Simulation summary

tetragonal TaNi3 by OFR2 -> electronic density of states near the Fermi level (within about 0.2 eV) 0.375 states/eV per atom, average electron speed at the Fermi level 4.372 10⁵ m/s
hexagonal tricobalt nitride by PBEsol -> electronic density of states near the Fermi level (within about 0.2 eV) 1.201 states/eV per atom, spin polarization around the Fermi energy -43.38 %, maximum spin magnetic moment on a single atom 0.841 Bohr magnetons
Hf3Zr3GaBi2 intermetallic in P-62m, under biaxial strain of +3% in the (11-20) plane by PBEsol -> electronic density of states near the Fermi level (within about 0.2 eV) 0.385 states/eV per atom, E(ε) − E(0) 21.52 meV per atom, mean in-plane normal stress in the tension-positive convention 5.093 GPa
Mo5Al2C2N in R-3m, cell parameters taken from Ti5Al2C2N by PBEsol -> electronic density of states near the Fermi level (within about 0.2 eV) 0.744 states/eV per atom
Ta3Mo5 in P4mm by PBEsol -> electronic density of states near the Fermi level (within about 0.2 eV) 0.536 states/eV per atom, G_VRH 109.5 GPa, VRH-averaged elastic modulus E 287.3 GPa, elastic tensor component C11 449.4 GPa, elastic tensor component C12 165.4 GPa, elastic tensor component C13 161.4 GPa
titanium chromium phosphide (TiCrP) in P-62m, under biaxial strain of +2.4% in the (0001) plane by r2SCAN -> electronic density of states near the Fermi level (within about 0.2 eV) 0.483 states/eV per atom, E(ε) − E(0) 18.92 meV per atom, mean in-plane normal stress in the tension-positive convention 9.801 GPa
WPtNi2 intermetallic in I-4m2 by r2SCAN -> electronic density of states near the Fermi level (within about 0.2 eV) 0.623 states/eV per atom, average electron speed at the Fermi level 3.324 10⁵ m/s
HfTaSi in I4/mmm by TASK -> electronic density of states near the Fermi level (within about 0.2 eV) 0.355 states/eV per atom